DFT results

Hg$_{3}$Zn$_{4}$Te$_{7}$ in R3m, #160, (0001) in-plane biaxial strain of -3% / Stillinger-Weber (force field) / strain-induced change in total energy: 13.79 meV atom⁻¹ / mean biaxial stress (tension positive): -2.297 GPa
BaCaMg2Ga2 in P-3m1 / DFT (r2SCAN) / compression modulus: 34 GPa
NiCrTiS$_{4}$ in Imma, #74, at T = 300 K / DFT (r2SCAN) / cubic anharmonic force as a percentage of the harmonic force at classical thermal displacements: 19 / percent of heat-carrying phonon scattering due to four-phonon processes: 8 / percentage contribution of tunneling to thermal conductivity: 4
FeSi-type ruthenium monosilicide, uniaxial strain ε = +1.5% along [001] / hybrid DFT (HSE06) / lowest ω$_{opt}$(Γ) (< 0 if imaginary): 176.7 cm⁻¹
strontium scandate in Pnma, #62, (101) face, terminated by half a layer of O, with Sc beneath, from the bulk band edges / hybrid DFT (HSE06) / surface ionisation energy: 6.90 eV
YPd$_{5}$Ga in P4/mmm, #123 / optB88-vdW / mean density of states in a window of roughly ±0.4 eV centred on E$_{F}$: 0.438 states/eV per atom
PbSb2Te4 in R-3m, temperature: 600, bands: hse06, carriers: holes, doping: 19 / strained cells' levels (r2SCAN, without spin-orbit coupling) / hole deformation potential: 5.5 eV
Ba$_{2}$Pd$_{3}$PtGa$_{4}$ in P$\bar{4}$m2, #115 / DFT (r2SCAN) (remark: metallic, and in good metals electrons carry most of the heat) / Pugh ratio (K/G): 6.13 / longitudinal wave speed c$_{L}$: 3.32 km/s / transverse speed of sound: 1.21 km/s / mean acoustic wave velocity: 1.38 km/s / Θ$_{D}$: 148 K / glass limit of κ$_{lat}$: 0.42 W/m-K